{"formula": "rock-salt lead polonide", "xc": "r2SCAN+rVV10", "ω_max [cm⁻¹]": 99, "maximum ωLO(Γ) [cm⁻¹]": 93, "average phonon frequency [cm⁻¹]": 57, "Debye characteristic temperature from the first moment of the phonon spectrum [K]": 110, "width of the widest forbidden frequency range between phonon bands [cm⁻¹]": 0, "energy of zero-point lattice vibrations [meV/atom]": 10.7}
{"formula": "monoclinic PaSe4Y", "sg": "C2/m", "xc": "r2SCAN+rVV10", "ω_max [cm⁻¹]": 238, "maximum ωLO(Γ) [cm⁻¹]": 238, "average phonon frequency [cm⁻¹]": 134, "Debye characteristic temperature from the first moment of the phonon spectrum [K]": 257, "width of the widest forbidden frequency range between phonon bands [cm⁻¹]": 0, "energy of zero-point lattice vibrations [meV/atom]": 24.9}
{"formula": "cubic Ba2BiFeO6", "sg": "Fm-3m", "xc": "r2SCAN+U", "remark": "may be too low, without LO-TO splitting", "ω_max [cm⁻¹]": 651}
{"formula": "monoclinic V2O5 (divanadium pentoxide)", "sg": "P21/c", "xc": "r2SCAN+rVV10", "ω_max [cm⁻¹]": 1094, "maximum ωLO(Γ) [cm⁻¹]": 1094}
{"formula": "BeGeAs2", "sg": "I-42d", "xc": "r2SCAN", "ω_max [cm⁻¹]": 546, "maximum ωLO(Γ) [cm⁻¹]": 546, "average phonon frequency [cm⁻¹]": 264, "Debye characteristic temperature from the first moment of the phonon spectrum [K]": 506, "width of the widest forbidden frequency range between phonon bands [cm⁻¹]": 194, "energy of zero-point lattice vibrations [meV/atom]": 49.1}
{"formula": "tetragonal F7K2RbZn2", "sg": "I4/mmm", "xc": "r2SCAN", "ω_max [cm⁻¹]": 500, "maximum ωLO(Γ) [cm⁻¹]": 459, "average phonon frequency [cm⁻¹]": 205, "Debye characteristic temperature from the first moment of the phonon spectrum [K]": 393, "width of the widest forbidden frequency range between phonon bands [cm⁻¹]": 0, "energy of zero-point lattice vibrations [meV/atom]": 38.1}
{"formula": "tetragonal ordered CdTe0.5S0.5", "sg": "I-42d", "xc": "r2SCAN+rVV10", "ω_max [cm⁻¹]": 288, "maximum ωLO(Γ) [cm⁻¹]": 288, "average phonon frequency [cm⁻¹]": 137, "Debye characteristic temperature from the first moment of the phonon spectrum [K]": 262, "width of the widest forbidden frequency range between phonon bands [cm⁻¹]": 84, "energy of zero-point lattice vibrations [meV/atom]": 25.4}
{"formula": "monoclinic Al3F12NaRb2", "sg": "P21/m", "xc": "r2SCAN", "ω_max [cm⁻¹]": 791, "maximum ωLO(Γ) [cm⁻¹]": 791, "average phonon frequency [cm⁻¹]": 315, "Debye characteristic temperature from the first moment of the phonon spectrum [K]": 604, "width of the widest forbidden frequency range between phonon bands [cm⁻¹]": 13, "energy of zero-point lattice vibrations [meV/atom]": 58.6}